Computed values

* tetragonal FePd5Zn4 (space group No. 123): DFT (r2SCAN) formation energy per atom -0.49 eV/atom
* triclinic Bi2O5Ru (space group No. 1): r2SCAN+rVV10 formation energy per atom -1.27 eV/atom
* orthorhombic CuGaZr (space group No. 62): PET-OMat-S (machine-learned potential) formation energy per atom -0.46 eV/atom
* monoclinic CeCrN6P2 (space group No. 15): DFT (r2SCAN) formation energy per atom -0.89 eV/atom